Calculated properties

Calculations on Cu6Si2O7 (P2/c) with r2SCAN meta-GGA yield a volume of 11.4 Å3/atom. Calculations on MgV2O6 (001) [C2/m] with a SiO2 (01-11) [P3_221] overlayer with r2SCAN+rVV10 yield a closest atomic contact across the interface of 1.62 Å. With r2SCAN meta-GGA, we obtain for BiGa2Hf5 (I4/mcm) an EFG tensor eigenvalue Vzz for Ga of 4.46 ×10²¹ V/m², a (Vxx − Vyy)/Vzz at the Ga site of 0.99, a Ga NQCC (absolute value) of 18.5 MHz, a highest pure quadrupole resonance frequency of gallium of 10.6 MHz, an EFG tensor eigenvalue Vzz for Bi of 6.16 ×10²¹ V/m² and a (Vxx − Vyy)/Vzz at the Bi site of 0.00. With r2SCAN meta-GGA, we obtain for ZrCoRbS3 (P2_1/m) an electron band mass of 0.76 m0. Calculations on SnHgCu2Te4 (I-42m) with GGA-PBEsol (remark: without LO-TO splitting) yield a top zone-centre optical mode of 184 cm⁻¹. With r2SCAN meta-GGA, we obtain for NiFe2B (031) (Pnma) a γ_surf of 2.49 J/m2. With r2SCAN shifted to the HSE06 gap, we obtain for BiBaAtO6 (P312) a direct absorption edge (α = 1 μm⁻¹) of 3.17 eV, a calculated optical absorption onset relative to Eg of 0.24 eV, a direct absorption edge (α = 10 μm⁻¹) of 3.18 eV, an α at 589 nm (direct transitions only) of 0.00 per μm and an ideal PCE at 0.5 μm absorber thickness (direct transitions only) of 1.9 %. With HSE06 hybrid DFT, we obtain for the Cl_O–N_O pair in ZnO (remark: shallow levels aren't counted) a maximum stable charge of 1 e and a lower limit of the stable charge-state range of 0 e. With r2SCAN with HSE06 band edges, we obtain for a H_i center in ordered Mg0.25Cd0.75O (P-43m) a (0/+) charge transition level above the VBM of 1.80 eV and a (0/+) charge transition level below the CBM of 0.03 eV. With r2SCAN meta-GGA, we obtain for CsMgPO4·6H2O (F-43m) a mean net atomic charge of Cs from Bader analysis of 0.92 e, a mean net atomic charge of Mg from Bader analysis of 1.79 e, a mean net atomic charge of H from Bader analysis of 0.65 e, a mean net atomic charge of P from Bader analysis of 3.86 e and a mean net atomic charge of O from Bader analysis of -1.43 e. With r2SCAN meta-GGA, we obtain for AgLa2F8 (010) (C2/m) (outermost layer F, subsurface La, from the bulk band edges) a surface ionisation energy of 7.13 eV. With MACE-MPA-0 (machine-learned potential), we obtain for ordered Sc3Pt2Al0.5Ga0.5 (C2/m) a formation energy of -1.04 eV per atom.